α-Al₂O₃, complex of a nitrogen-on-oxygen substitution and a vacant aluminum site; HSE06 hybrid DFT (remark: N_O–v_Al can rearrange into a lower defect); net magnetic moment of the defect with charge +4: 0 Bohr magnetons; net magnetic moment of the defect with charge 0: 2 Bohr magnetons; net magnetic moment of the defect with charge -1: 1 Bohr magnetons; net magnetic moment of the defect with charge -3: 1 Bohr magnetons
NiVSi (space group P6̄2m); SOGGA (remark: not the ground state); formation energy from the elements: -0.66 eV atom⁻¹
Rh₃Dy₂Si₅ (space group C2/c); r2SCAN meta-GGA; bare intraband plasma frequency ħω_p: 2.33 eV; minimum unscreened ħω_p over polarizations: 2.19 eV; lowest volume plasmon energy E_p: 18.40 eV; percentage of solar radiation absorbed by an opaque slab: 49 %; fraction of daylight transmitted by a 10-nm-thick film: 30 %; width of the photon-energy range with hyperbolic dispersion: 0.00 eV
Gd3AlO6 (space group Cmc21); r2SCAN meta-GGA; % change in a per 1% change in cell volume: 0.36; percent change in lattice parameter b per 1% change in volume: 0.39; percentage lattice strain Δc/c at 1% volume dilatation: 0.25
Bi₂SrO₆ (space group P3̄1m), strontium on the bismuth site; r2SCAN with HSE06 band edges (remark: further charges may be stable); triple acceptor level (2-/3-) above E_v: 2.56 eV; triple acceptor level (2-/3-) below E_c: 0.21 eV
Li₂O₂Br₂ (space group C2/m); r2SCAN+rVV10 shifted to the HSE06 gap; principal refractive index at 589 nm (axis inclined 26° to c): 1.65; real part of the refractive index for E ∥ b at 589 nm: 1.70; refractive index at 589 nm for light polarized at 39° to a: 1.76
ZrO2 (space group P21/c), As migration by the interstitial mechanism, monoclinic, charge +5; r2SCAN meta-GGA; E_mig along [1 0 1]: 2.65 eV; upper bound on the 3D migration barrier: 2.91 eV
MgSrBaSi₂O₇ (space group P2₁); SevenNet-0 (machine-learned potential); formation energy from the elements: -3.02 eV atom⁻¹
Sn₃Rh₄Sr₂ (space group Cmce); r2SCAN meta-GGA; mean Bader charge on strontium atoms: 1.33 e; mean Bader charge on rhodium atoms: -0.85 e; mean Bader charge on tin atoms: 0.25 e
Sn₃MnBa₄O₁₂ (space group Im3̄m); HSE06 hybrid DFT; calculated bandgap: 2.66 eV
Cu₂CaO₄ (space group Pmna), holes; r2SCAN+SOC (remark: The undoped crystal's own electrons and holes change the coefficient by 10 μV/K or more up to 10¹⁹ per cm³ at 900 K, and the second set's often at heavier doping and lower temperature too. Those values, of which some even have their sign reversed, hang on the gap, and on giving electrons and holes the same relaxation time. r2SCAN usually makes a gap too narrow); S (300 K, doping 1e+18 cm⁻³): 713 uV/K; S (300 K, doping 1e+19 cm⁻³): 515 uV/K; S (300 K, doping 1e+20 cm⁻³): 318 uV/K; S (300 K, doping 1e+21 cm⁻³): 140 uV/K
Pd₂VMg (space group P4/mmm); HSE06 hybrid DFT (remark: without LO-TO splitting); highest optical phonon frequency at Γ: 283 1/cm
NpMnPbO₅ (space group P1̄); r2SCAN+U; Mn-projected spin moment magnitude from a calculation with spin-orbit coupling: 3.98 Bohr magnetons; Np-projected spin moment magnitude from a calculation with spin-orbit coupling: 1.06 Bohr magnetons; total spin mag. moment incl. SO coupling: 5.94 μB per formula unit
Ba₂OF₂ (space group P4₂/mcm); r2SCAN meta-GGA; magnitude of the O quadrupole coupling constant: 0.278 MHz; highest pure quadrupole resonance frequency of oxygen: 0.083 MHz; EFG tensor eigenvalue V_zz for F: 1.37 ×10²¹ V/m²; η_Q(F): 0.28
Al₂Ba₅As₆ (space group Pbam); r2SCAN+rVV10; convex hull distance ΔE_hull: 66 meV/atom; E_coh per atom: 4.01 eV atom⁻¹; volumetric mass density: 4.95 g/cm3
HgCo₅ (space group Cmmm); r2SCAN meta-GGA; calculated bandgap: 0.00 eV
LaGe₃N₅ (space group P2₁2₁2₁); r2SCAN meta-GGA; energy spacing of the two uppermost valence bands: 0.00 eV
HgCs₄Cl₆ (space group P4/mnc); r2SCAN+rVV10; convex hull distance ΔE_hull: 14 meV/atom; E_coh per atom: 3.01 eV atom⁻¹; volumetric mass density: 4.11 g/cm3; ΔE_f with SOC: -1.946 eV atom⁻¹
DyPdAl (space group Pnma); r2SCAN meta-GGA; ⟨V_Bader⟩(Dy): 17.1 Å³; ⟨V_Bader⟩(Pd): 29.2 Å³; ⟨V_Bader⟩(Al): 12.6 Å³
Ga₂S₃ (space group Imm2), zinc-on-gallium substitution; r2SCAN with HSE06 band edges (remark: further charges may be stable); E_ZPL (electron capture, initial charge 0): 1.76 eV; relaxation energy E_rel (electron capture, initial charge 0): 0.58 eV; mean phonon energy of the q → q − 1 electron-capture transition with q = 0: 29 meV; lower bound on the Huang–Rhys factor S for electron capture in charge state 0: 19.9; classical electron capture barrier ΔE_b (initial charge 0): 0.60 eV; luminescence band maximum for radiative capture of an electron by the defect with charge 0: 1.18 eV
CdCu₂O₄ (space group I4₁/a); SevenNet-l3i5 (machine-learned potential); mean atomic volume: 11.2 Å³/atom
cementite-type Cr₃C (010) grown on indium monoselenide (0001) (P6₃/mmc); r2SCAN+rVV10 (remark: this method failed a lab check: work of separation); separation work: 2.18 J m⁻²
Sn5Sb4As (space group I4/mmm); r2SCAN+rVV10; single-crystal elastic constant C11: 106 GPa; single-crystal elastic constant C12: 59.4 GPa; single-crystal elastic constant C13: 21.7 GPa; single-crystal elastic constant C33: 147 GPa; single-crystal elastic constant C44: 22.3 GPa; single-crystal elastic constant C66: 61.5 GPa
MnNa₂Cl₄ (space group Pbam); r2SCAN+U; √⟨u_a²⟩ of Cl at 298 K: 0.134 angstrom; u_rms(Cl) along b at 298 K: 0.137 angstrom; root-mean-square displacement of chlorine along the c axis at 298 K: 0.131 angstrom